Calculated properties

Q: What does WC give for Co5 Mn2 Pt1 (space group P4mm) (remark: doubtful: it includes the strain energy of another functional's geometry)?
A: The E_f is 0.02 eV atom⁻¹.

Q: What does r2SCAN give for κ-Zr9Mo4Co?
A: The E_f is -0.10 eV atom⁻¹.